DFT results

CsCl-type KF / r2SCAN meta-GGA / unit-cell volume 32.12 Å³ / number of atoms in the cell 2
B11 TiAu / DFT (PBEsol) / unit-cell volume 65.71 Å³ / number of formula units Z 2